Simulation summary

Calculations on NiRhCu6 [P4/mmm] with r2SCAN meta-GGA (remark: metallic, and in good metals electrons carry most of the heat) yield a κe (Wiedemann–Franz, 300 K) of 98 W/(m·K), a Pugh ratio (K/G) of 3.70, a longitudinal acoustic velocity of 5.08 km s⁻¹, a transverse speed of sound of 2.26 km s⁻¹, an average speed of sound of 2.55 km s⁻¹, a ΘD of 335 K and a κL,min of 1.0 W/(m·K).
With r2SCAN meta-GGA, we obtain for Sc2AuGa3 [P3m1] (remark: metallic, and in good metals electrons carry most of the heat) a κe (Wiedemann–Franz, 300 K) of 20 W/(m·K), a Pugh ratio (K/G) of 1.66, a longitudinal acoustic velocity of 4.81 km s⁻¹, a transverse speed of sound of 2.78 km s⁻¹, an average speed of sound of 3.09 km s⁻¹, a ΘD of 349 K and a κL,min of 0.83 W/(m·K).
Calculations on Y2Mg2Ru [I4/mmm] with r2SCAN meta-GGA (remark: metallic, and in good metals electrons carry most of the heat) yield a κe (Wiedemann–Franz, 300 K) of 60 W/(m·K), a Pugh ratio (K/G) of 1.75, a longitudinal acoustic velocity of 4.61 km s⁻¹, a transverse speed of sound of 2.62 km s⁻¹, an average speed of sound of 2.92 km s⁻¹, a ΘD of 302 K and a κL,min of 0.66 W/(m·K).
With r2SCAN meta-GGA, we obtain for ThPtGa [P-62m] (remark: metallic, and in good metals electrons carry most of the heat) a κe (Wiedemann–Franz, 300 K) of 17 W/(m·K), a Pugh ratio (K/G) of 2.62, a longitudinal acoustic velocity of 3.88 km s⁻¹, a transverse speed of sound of 1.95 km s⁻¹, an average speed of sound of 2.19 km s⁻¹, a ΘD of 235 K and a κL,min of 0.56 W/(m·K).
With r2SCAN meta-GGA, we obtain for TiMoN2 [Pmmn] (remark: without scattering by electrons; metallic, and in good metals electrons carry most of the heat; the lattice part leaves out scattering by electrons, so may be too high) a κe (Wiedemann–Franz, 300 K) of 28.00 W/(m·K), a κL along a at 300 K (BTE, r2SCAN) of 65.85 W/(m·K), a lattice contribution to the thermal conductivity along b at 300 K (Boltzmann transport, r2SCAN meta-GGA) of 54.21 W/(m·K), a c-axis lattice thermal conductivity at 300 K from the Boltzmann transport equation with r2SCAN of 42.64 W/(m·K), a mean κ_lat at 300 K with no phonon–isotope scattering (r2SCAN phonon BTE) of 65.73 W/(m·K) and a lattice thermal conductivity along the most conductive direction at 300 K (BTE, r2SCAN) of 65.85 W/(m·K).